r2SCAN predicts that hexagonal Hf3AlB8 (space group P6/mmm) has a proportion of the positive part of the thermal expansion coefficient α at room temperature cancelled by phonons with Grüneisen parameter γ < 0, from the r2SCAN functional of 0.00 % and an αV/3 at room temperature (r2SCAN, full QHA) of 6.5 ppm/K.